## rhombohedral ZnNi4O8 (space group R-3m)
r²SCAN+U results
rigidity modulus: 64.7 GPa
tensile modulus: 166 GPa
transverse contraction ratio: 0.28
crystal density: 5.20 g cm⁻³
inverse volume compressibility: 117 GPa
A^U: 2.0

## tetragonal Na2HgSiS4 (space group I-42m)
DFT-HSE06 results
calculated energy band gap: 2.31 eV

## monoclinic La6AuS5 (space group C2/m)
r²SCAN+rVV10 results
width of the energy range where the principal components of Re ε differ in sign: 0.00 eV
mean ε2 over 800–2500 nm (interband only, no Drude term): 34

## orthorhombic LaAuSe2 (space group Pbcm), (110)-oriented surface, terminated by 2 Se over LaSe
r²SCAN+rVV10 results
Se surface-atom displacement along the outward normal, referenced to the slab center: 0.14 Å

## Rb3OsO5 (space group Cmcm)
DFT-r2SCAN results
energy above the convex hull: 0.0 meV atom⁻¹
E_coh: 4.30 eV per atom
crystal density: 5.12 g cm⁻³
SOC-corrected formation energy: -1.575 eV per atom

## tetragonal Sr2MgPd4Sb3 (space group P-4m2), +2.4% isotropic strain within the (100) plane
DFT-r2SCAN results
cell volume per atom: 23.5 Å^3/atom

## Pt5B2 (space group C2/c)
DFT-r2SCAN results
density of states at the Fermi level: 0.31 per eV per atom

## monoclinic Ba5RhIn (space group C2/c)
DFT-r2SCAN results
ΔE_f: -0.27 eV per atom

## orthorhombic CrCoSi (space group Pnma), (100)-oriented surface, terminated by Cr over Co
DFT-r2SCAN results
Cr surface-atom displacement along the outward normal, referenced to the slab center: -0.12 Å

## monoclinic La4Zr3TiBi2Sb2 (space group C2)
HSE12s results
net spin moment: 0.20 Bohr magnetons per atom

## ErBe3P3 (space group R-3)
r²SCAN shifted to the HSE06 gap results
remark: 4f levels left out
calculated onset energy in excess of the band gap E_g: 0.92 eV
E_onset (direct absorption, α = 10/μm): 2.29 eV
direct absorption coefficient at 589 nm: 6.3 per μm
ideal solar cell efficiency for a 0.5 μm thick absorber with direct absorption only: 10.9 %

## MnInAl2 (space group I4/mmm)
DFT-PBEsol results
softest optical mode frequency at q = 0 (negative if unstable): 111.4 cm-1

## trigonal WMo3Te2Se4S2 (space group P3m1)
r²SCAN+rVV10 results
elastic tensor component C11: 182 GPa
elastic tensor component C12: 48.6 GPa
elastic tensor component C13: 11.7 GPa
elastic tensor component C33: 50.2 GPa
elastic tensor component C44: 15.9 GPa
elastic tensor component C14: -0.2 GPa

## monoclinic Ca8CuIn2 (space group C2/m)
DFT-r2SCAN results
number of 3d electrons per copper atom in filled states: 9.9
DOS-weighted average of E − E_F over occupied Cu 3d states: -2.66 eV
number of 5s electrons per indium atom in filled states: 1.7
DOS-weighted average of E − E_F over occupied In 5s states: -5.17 eV
number of 5p electrons per indium atom in filled states: 3.9
DOS-weighted average of E − E_F over occupied In 5p states: -1.10 eV

## monoclinic Hf2Ti2C3 (space group C2/m), (001)-oriented surface, terminated by Ti over C
DFT-r2SCAN results
γ_surf: 2.27 J/m²

## tetragonal ZrTi2V (space group P4/mmm)
DFT-r2SCAN results
volume-normalized absorption cross section of a small nanosphere in water (400–700 nm): 13 μm²/μm³
volume-normalized absorption cross section of a small nanosphere in water (700–1350 nm): 5.7 μm²/μm³

## rhombohedral Ca2Ir3Ge (space group R-3m)
DFT-r2SCAN results
width of the energy range where the principal components of Re ε differ in sign: 0.00 eV
mean ε2 over 800–2500 nm (interband only, no Drude term): 53

## rhombohedral AuInO2 (space group R-3m)
r²SCAN with spin–orbit coupling results
remark: The undoped crystal's own electrons and holes change the coefficient by 10 μV/K or more up to 10¹⁸ per cm³ at 300 K, up to 10²⁰ at 600 K and up to 10²⁰ at 900 K, and the second set's often at heavier doping and lower temperature too. Those values hang on the gap, and on giving electrons and holes the same relaxation time. r2SCAN usually makes a gap too narrow. HSE06 gives these bands a gap of 0.95 eV
intrinsic a-axis thermopower at 300 K: 126 μV/K
intrinsic a-axis thermopower at 600 K: 87 μV/K
intrinsic a-axis thermopower at 900 K: 68 μV/K
Seebeck coefficient along c at zero doping and T = 300 K: -285 μV/K
Seebeck coefficient along c at zero doping and T = 600 K: -196 μV/K
Seebeck coefficient along c at zero doping and T = 900 K: -171 μV/K

## CdSiP2 (space group I-42d), holes
r²SCAN with spin–orbit coupling results
Seebeck coefficient α for a doping density of 1e+18/cm³ at 300 K: 416 μV/K
Seebeck coefficient α for a doping density of 1e+19/cm³ at 300 K: 242 μV/K
Seebeck coefficient α for a doping density of 1e+20/cm³ at 300 K: 154 μV/K
Seebeck coefficient α for a doping density of 1e+21/cm³ at 300 K: 91 μV/K

## cubic ordered ZnSe0.25S0.75 (space group P-43m)
DFT-r2SCAN results
one-dimensional r.m.s. amplitude of vibration of zinc atoms at 0 K: 0.047 Å
one-dimensional r.m.s. amplitude of vibration of selenium atoms at 0 K: 0.041 Å
one-dimensional r.m.s. amplitude of vibration of sulfur atoms at 0 K: 0.049 Å

## tetragonal CsSnI3 (cesium tin iodide) (space group P4/mbm)
r²SCAN+rVV10 results
VBM-referenced center of mass of the occupied I 5p partial DOS: -2.97 eV

## monoclinic Ag4Au4SeS3 (space group Cm)
DFT-HSE06 results
highest zone-center phonon frequency of the computed cell: 319.3 cm-1

## tetragonal Sr2Pd4ZnIn3 (space group P-4m2)
DFT-r2SCAN results
d_NN(Pd–In): 2.63 Å
d_NN(Pd–Zn): 2.63 Å
d_NN(Sr–Pd): 3.42 Å

## La4O (space group Pm-3m), -2.4% biaxial strain in the (110) plane
PET-OMat-S (machine-learned potential) results
softest optical mode frequency at q = 0 (negative if unstable): 69.96 cm-1